DFT results

| Compound | Space group | Method | Remark | Magnetic moment [μB/formula unit] |
|---|---|---|---|---|
| Al3BC3 | P63/mmc | r2SCAN | - | 0.00 |
| Br₅K₂MoO | No. 107 | HSE06 | another spin order may be lower | 1.00 |
| Ba28Al11 | Imm2 | r2SCAN | - | 1.39 |
| BiSe₂ | No. 12 | r2SCAN+rVV10 | - | 0.00 |
| K₄S₄Sn | No. 114 | r2SCAN+rVV10 | - | 0.00 |
| AgIr(SO4)2 | C2/m | r2SCANh | - | 0.00 |
| CdF₄H₁₀Ni₁₂O₁₆ | No. 12 | r2SCAN+U | the magnetic order is undecided | 8.00 |
| AlCdLiTe₃ | No. 8 | HSE06 | - | 0.00 |
| Cl₆PuRb₂ | No. 164 | PBEsol | another spin order may be lower | 4.00 |
| LaO₆RuSr₂ | No. 2 | HSE06 | not the ground state | 3.0 |
| AlAs | - | r2SCANh | - | 0.00 |
| AlMo₂O₆V | No. 146 | r2SCAN+U | the magnetic order is undecided | 0.00 |
| AsS₇ | No. 1 | r2SCAN+rVV10 | - | 0.00 |
| CuFeO₅P | No. 15 | r2SCAN | - | 0.00 |
| CuK₂NbSe₄ | No. 70 | r2SCAN+rVV10 | - | 0.00 |
| Sr2IrO4 | I4/mmm | PBEsol | - | 0.00 |